First-principles data

| Formula | Space group | Theory | Result |
|---|---|---|---|
| tetragonal magnesium germanium diphosphide | P41212 | r²SCAN+rVV10 | conventional cell volume 365.4 Å³; number of formula units Z 4 |
| trigonal Li2BaTe2 | P-3m1 | GGA-PBE | unit cell volume (5 atoms) 157.8 Å³; volume per atom 31.57 Å³ |
| tetragonal CeRu4Sn6 | I-42m | SevenNet-l3i5 (machine-learned potential) | unit cell volume 475.4 Å³; number of formula units Z 2 |
| tetragonal PtZn3 | I4/mmm | r2SCAN meta-GGA | volume of the conventional unit cell 111.6 Å³; number of formula units Z 2; volume per atom 13.95 Å³ |